{"compound": "rhombohedral VRuCoSi3", "space_group": "#160", "system": "biaxial ε_∥ = -1%, (0001) plane", "method": "PBEsol", "remark": "without LO-TO splitting", "highest optical phonon frequency at Γ [cm⁻¹]": 377}
{"compound": "Ba3AgF7", "space_group": "Cmcm", "method": "r2SCAN", "remark": "has imaginary modes; without LO-TO splitting", "highest optical phonon frequency at Γ [cm⁻¹]": 337}
{"compound": "monoclinic cobalt(II) sulfide", "space_group": "#12", "method": "r2SCAN+rVV10", "remark": "without LO-TO splitting", "highest optical phonon frequency at Γ [cm⁻¹]": 372}
{"compound": "tetragonal La3O4At", "space_group": "#123", "method": "PET-MAD-S 1.6 (machine-learned potential)", "remark": "without LO-TO splitting", "highest optical phonon frequency at Γ [cm⁻¹]": 481}
{"compound": "orthorhombic SrLaAgTe3", "space_group": "#63", "method": "r2SCAN+rVV10", "remark": "without LO-TO splitting", "highest optical phonon frequency at Γ [cm⁻¹]": 148}
{"compound": "trigonal Ti6O", "space_group": "#162", "system": "under uniaxial strain of +2% in the [11-20] direction, other dimensions fixed", "method": "PBEsol", "remark": "without LO-TO splitting", "highest optical phonon frequency at Γ [cm⁻¹]": 507}
{"compound": "KSrVO4", "space_group": "Pnma", "method": "r2SCAN", "remark": "has imaginary modes; without LO-TO splitting", "highest optical phonon frequency at Γ [cm⁻¹]": 906}
{"compound": "tetragonal ScMnPt2", "space_group": "#139", "system": "at the lattice parameters of TiMnPt2", "method": "PBEsol", "remark": "without LO-TO splitting", "highest optical phonon frequency at Γ [cm⁻¹]": 300}
{"compound": "trigonal Hf2N2Se", "space_group": "#164", "method": "r2SCAN", "remark": "without LO-TO splitting", "highest optical phonon frequency at Γ [cm⁻¹]": 599}
{"compound": "rhombohedral ZnHfO3", "space_group": "#167", "method": "PBE0", "remark": "without LO-TO splitting", "highest optical phonon frequency at Γ [cm⁻¹]": 757}
{"compound": "V5O12", "space_group": "C2", "method": "r2SCAN+U", "remark": "without LO-TO splitting", "highest optical phonon frequency at Γ [cm⁻¹]": 1063}
{"compound": "GaVO4", "space_group": "C2/m", "method": "r2SCAN", "remark": "without LO-TO splitting", "highest optical phonon frequency at Γ [cm⁻¹]": 963}
{"compound": "tetragonal Pd2AuZn3", "space_group": "#123", "method": "HSE06", "remark": "without LO-TO splitting", "highest optical phonon frequency at Γ [cm⁻¹]": 196}
{"compound": "antiperovskite Gd3AlC", "method": "HSEsol", "remark": "without LO-TO splitting", "highest optical phonon frequency at Γ [cm⁻¹]": 252}
{"compound": "monoclinic Ag2CrV2S6", "space_group": "#12", "method": "r2SCAN", "remark": "has imaginary modes; without LO-TO splitting", "highest optical phonon frequency at Γ [cm⁻¹]": 426}
{"compound": "cubic La6Al2O", "space_group": "#225", "system": "+1.5% uniaxial strain parallel to [110]", "method": "PBEsol", "remark": "without LO-TO splitting", "highest optical phonon frequency at Γ [cm⁻¹]": 282}